Simulation summary

BaCaBi2O4I2 [#38] | DFT (r2SCAN) | conventional cell volume (20 atoms): 473.0 Å³